{"formula": "Y4NiIn", "sg": "F-43m", "xc": "r²SCAN", "electrons per atom (filled shells, Y 4d)": 2.1, "band centre from the Fermi level (filled shells, Y 4d) [eV]": -1.40, "electrons per atom (filled shells, Ni 3d)": 8.8, "band centre from the Fermi level (filled shells, Ni 3d) [eV]": -2.04, "electrons per atom (filled shells, In 5s)": 1.1, "band centre from the Fermi level (filled shells, In 5s) [eV]": -5.81}
{"formula": "V2AlC MAX phase", "sg": "P63/mmc", "case": "neutral C vacancy", "xc": "r2SCAN with the RPA's correction", "energy of a vacancy of C with the RPA's correction [eV]": 2.10}
{"formula": "CaGe(PO4)2", "sg": "C2/m", "case": "(11-2) surface, ending in O over O, from the bulk band edges", "xc": "HSE06", "surface electron affinity [eV]": 2.8}
{"formula": "BaTa2O6", "sg": "P-31m", "case": "barium self-interstitial, defect formation energy minimized over growth conditions", "xc": "r2SCAN with HSE06 band edges", "remark": "further charges may be stable", "formation energy with Fermi level at valence band top (charge +2) [eV]": -4.83, "formation energy with Fermi level at valence band top (charge 0) [eV]": 4.86}
{"formula": "Ca3SnSe4", "sg": "P4/mmm", "case": "-2.4% biaxial strain in the (001) plane", "xc": "r²SCAN", "computed band gap [eV]": 0.4}
{"formula": "In2O3", "sg": "Pbca", "case": "electrons", "xc": "r2SCAN + SOC", "Seebeck coefficient at 300 K (doping 1e+18 per cm³) [μV/K]": -278, "Seebeck coefficient at 300 K (doping 1e+19 per cm³) [μV/K]": -110, "Seebeck coefficient at 300 K (doping 1e+20 per cm³) [μV/K]": -29}
{"formula": "YBS3O12", "sg": "C2/c", "case": "magnesium substituting for yttrium", "xc": "r2SCAN with HSE06 band edges", "remark": "further charges may be stable", "zero phonon line (electron capture at charge 0) [eV]": 5.49, "relaxation energy (electron capture at charge 0) [eV]": 1.52, "mean phonon energy (electron capture at charge 0) [meV]": 94, "classical barrier to nonradiative capture (electron capture at charge 0) [eV]": 2.59, "emission peak if radiative (electron capture at charge 0) [eV]": 3.97, "emission width at 300 K (electron capture at charge 0) [eV]": 0.91}
{"formula": "ordered IrPTe0.25Se0.75", "sg": "R3", "xc": "mBEEF", "computed smallest direct gap [eV]": 2.019}
{"formula": "Na3FeF6", "sg": "P2_1/c", "xc": "r2SCAN+U", "mean phonon frequency (Na) [cm-1]": 193, "mean phonon frequency (Fe) [cm-1]": 285, "mean phonon frequency (F) [cm-1]": 272}
{"formula": "InMnSn", "sg": "P4/nmm", "xc": "HSE06", "bulk modulus [GPa]": 48}
{"formula": "Sr2Ag4Zn3In", "sg": "C222", "case": "mercury substituting for zinc (8-fold site), substitution level 1/9", "xc": "r²SCAN", "density of states within about 0.4 eV of the Fermi level [states/eV per atom]": 0.451}
{"formula": "Zr5Ru6Zn", "sg": "Immm", "xc": "r²SCAN", "permittivity at 633 nm (ε1)": 9.2, "permittivity at 633 nm (ε2)": 21}
{"formula": "Mo4Co3", "sg": "P6/mmm", "xc": "r2SCAN + SOC", "magnetic anisotropy constant [MJ/m³]": -3.06, "magnetic anisotropy energy [meV per magnetic atom]": -0.60, "spin magnetisation [T]": 0.61}
{"formula": "Ra3Ta2O8", "sg": "R-3m", "xc": "r²SCAN", "mean Bader charge (Ra) [e]": 1.67, "mean Bader charge (Ta) [e]": 2.74, "mean Bader charge (O) [e]": -1.31}
{"formula": "Sr4ZnFe3O12", "sg": "Im-3m", "xc": "r2SCAN+U", "unscreened plasma energy of free electrons [eV]": 2.74, "sunlight absorbed by an opaque piece [%]": 65, "daylight through a 10 nm film [%]": 57, "mean interband ε2 from 800 to 2500 nm": 8.6}
{"formula": "ScAgSi", "sg": "P2_1/m", "xc": "HSE06", "computed band gap [eV]": 0.0}